DFT results

HSE predicts that Cr2UO6 (space group P-31m) has a largest magnitude of the magnetisation integrated over one Cr-centred atomic sphere of 2.40 μB.
r²SCAN gives Ce2Np2N7 (space group Fd-3m) a volume of 14.0 Å3/atom.
r²SCAN+rVV10 gives YSe2S (space group Cmcm) an Y 4d PDOS per atom integrated over occupied states of 1.9, a Se 4p PDOS per atom integrated over occupied states of 4.1, a normalized first moment of the occupied Se 4p projected density of states about E_F of -3.40 eV, a S 3p PDOS per atom integrated over occupied states of 4.7 and a normalized first moment of the occupied S 3p projected density of states about E_F of -2.96 eV.
r²SCAN gives AgMnOSe (space group P4/nmm) a Se 4p PDOS per atom integrated over occupied states of 4.8 and a normalized first moment of the occupied Se 4p projected density of states about E_F of -2.68 eV.
r²SCAN+U and HSE06 predicts that La2MgMoO6 (space group P21/c) has a frequency of the highest polar LO mode of 679 1/cm.
r²SCAN predicts that Pd5Au3 (space group Cmmm) has a B_0 of 173 GPa.
HSE predicts that the N-vacancy pair (N_O–V_O) in hexagonal lanthanum oxide (space group P-3m1) (remark: a level of N_O–v_O may be missing) has an E(0/-1) - E_VBM of 4.32 eV, an E_CBM - E(0/-1) of 0.99 eV, an E(-1/-2) - E_VBM of 5.14 eV, an E_CBM - E(-1/-2) of 0.17 eV, an E(-2/-3) - E_VBM of 5.20 eV and an E_CBM - E(-2/-3) of 0.11 eV.
HSE predicts that MnInCl2F (space group P4/mmm) has a calculated VBM–CBM gap of 2.49 eV.
r²SCAN predicts that AcCu2GaS4 (space group I222) has a volume of 21.0 Å3/atom.
r²SCAN gives Zr6TiZn5 (space group Cmmm) a maximum sphere-projected spin moment of 1.54 μB.
r²SCAN predicts that Ba2MgPt4Sn3 (space group P-4m2) has a density of states at the Fermi energy including spin-orbit interaction of 0.55 per eV per atom.
r²SCAN predicts that Ti2NbAl5 (space group I4/mmm) has a lightness (L*) of 78, a redness (a*) of 2, a yellowness (b*) of 3 and a C*_ab of 4.
HSE gives RbLi2I2Br (space group Imm2) a calculated VBM–CBM gap of 5.19 eV.
r²SCAN+rVV10 gives amorphous Si77K14Mg9 oxide (remark: a learned potential made the glass; the cells have voids; this method failed its lab check; its conductivities tend to be low) a κ at 300 K in the Allen-Feldman model of 0.816 W/(m K) and a thermal diffusivity at 300 K of 0.465 mm²/s.
r²SCAN+rVV10 shifted to the HSE06 gap predicts that NbOF3 (space group P-421m) has an ordinary refractive index at 589 nm of 1.70 and a refractive index for 589 nm light polarised parallel to the c-axis of 2.09.
HSE gives the (110) surface plane of Cd8Te7Se (space group F-43m) (terminated by Cd4Te3Se over Cd4Te4, from the bulk band edges) a surface ionization potential (IP) of 5.76 eV.
r²SCAN predicts that MgZn4Ge (space group F-43m) has an avg. Bader charge (Mg) of 1.56 e, an avg. Bader charge (Zn) of -0.28 e and an avg. Bader charge (Ge) of -0.43 e.
r²SCAN and r²SCAN+rVV10 predicts that CaSb4Te7 (space group P-3m1) has a frequency of the highest polar LO mode of 228 1/cm.
r²SCAN gives SrBeAsF (space group P4/nmm) an in-plane (ab) electron effective mass of 0.35 m_0 and a m_e* along c of 2.3 m_0.
r²SCAN+U gives GdMo5O8 (space group P21/c) a nearest-neighbour bond length d(Mo–O) of 2.04 angstrom and a nearest-neighbour bond length d(Gd–O) of 2.31 angstrom.
HSE06 with spin–orbit coupling gives electrons in CuIn2AsS2 (space group I-4m2) a max. power factor/τ (T = 300 K) of 1.2 ×10¹⁰ W/(m K² s), a max. power factor/τ (T = 600 K) of 3.1 ×10¹⁰ W/(m K² s) and a max. power factor/τ (T = 900 K) of 5.7 ×10¹⁰ W/(m K² s).
PBE0 predicts that the H-O pair (H_i–O_i) in β-silicon nitride (space group P63/m) has a binding energy of the complex (positive if bound) for H_i^+1 + O_i^0 → (H_i-O_i)^+1 of 0.43 eV.
r²SCAN+U gives lithium vanadium fluorophosphate (space group P-1) a single-crystal elastic constant C24 of 15.6 GPa, a single-crystal elastic constant C25 of 9.6 GPa, a single-crystal elastic constant C26 of -13.9 GPa, a single-crystal elastic constant C34 of -2.6 GPa, a single-crystal elastic constant C35 of -5.7 GPa and a single-crystal elastic constant C36 of 0.3 GPa.
r²SCAN+rVV10 with HSE06 band edges gives N replacing Se in RbBSe3 (space group P21/c) (reduced coordinates (0.04, 0.69, 0.86), position 4e) a number of unpaired spins in charge state 0 of 1 and a number of unpaired spins in charge state -1 of 0.00.